Simulation summary

Within r2SCAN, SrCaRhCu (Amm2) is found to have a reflectance (450 nm) of 44 %, a reflectance (550 nm) of 49 %, a reflectance (633 nm) of 54 % and a reflectance (650 nm) of 54 %. Sn3PoS8 (R-3m) was studied in r2SCAN+rVV10, where its computed band gap equals 0.97 eV. Within r2SCAN+rVV10, BiTaO4 (#13) is found to have a mean electron mass of 1.60 m_e. Within r2SCAN+rVV10, La2PS(100) surface (#123) (half a plane of LaS termination above LaP) is found to have an outer atoms move out from slab middle (La) of -0.23 Å and an outer atoms move out from slab middle (S) of -0.08 Å. Within r2SCAN+rVV10, La4Sb2AsSe (#10) is found to have a nearest neighbours (La–As) of 3.09 Å, a nearest neighbours (La–Se) of 3.13 Å and a nearest neighbours (La–Sb) of 3.20 Å. Within r2SCAN, LaAg8Al4 (I4/mmm) is found to have a mean Bader charge (La) of 1.55 e, a mean Bader charge (Ag) of -0.61 e and a mean Bader charge (Al) of 0.83 e. Within r2SCAN+rVV10, K2USe3 (#12) is found to have a band centre from the Fermi level (filled shells, Se 4p) of -2.53 eV. LiMnNiGe (F-43m) was studied in r2SCAN, where its states at the Fermi level per eV per atom of its element (Mn 3d) equals 0.11, its states at the Fermi level per eV per atom of its element (Ni 3d) equals 0.20, its states at the Fermi level per eV per atom of its element (Ge 4s) equals 0.031 and its states at the Fermi level per eV per atom of its element (Ge 4p) equals 0.24. PdCl4 (#109) was studied in r2SCAN+SOC, where its volume equals 22.9 Å³/atom. Within r2SCAN, Ag2In2GeS6 (#9) is found to have a nearest neighbours (Ge–S) of 2.20 Å, a nearest neighbours (In–S) of 2.48 Å and a nearest neighbours (Ag–S) of 2.56 Å. KAl9O14 (#14) was studied in r2SCAN, where its energy above hull equals 16 meV/atom, its cohesive energy equals 6.26 eV/atom and its density equals 3.24 g/cm³. Within r2SCAN, Ba2CuF6 (#139) is found to have an energy above hull of 12 meV/atom, a cohesive energy of 4.89 eV/atom and a density of 5.60 g/cm³. Within PET-MAD-S 1.6 (machine-learned potential), Rb2NaZnF6 (#225) (remark: without LO-TO splitting) is found to have a top optical phonon of 457 cm-1. Within r2SCAN+U+rVV10, Tl2Cu3NpF12 (#166) is found to have an energy above hull of 84 meV/atom, a density of 5.89 g/cm³ and a formation energy with spin-orbit coupling of -2.398 eV/atom. Within r2SCAN, PdPt8In2 (#71) is found to have a plasma frequency of 4.11 eV, a rms Fermi velocity of 3.62 ×10⁵ m/s, a resistivity times mean free path of 12.2 ×10⁻¹⁶ Ω m², a lowest plasma frequency of 3.39 eV, a highest plasma frequency of 4.70 eV and a resistivity times mean free path along best axis of 9.72 ×10⁻¹⁶ Ω m². Within r2SCAN+rVV10, Br substituting for S (site 3 of 3) in La3TiAlS7 (P63) (1 in 14) (remark: doubtful) is found to have a spin polarisation near the Fermi level of 37.42 %.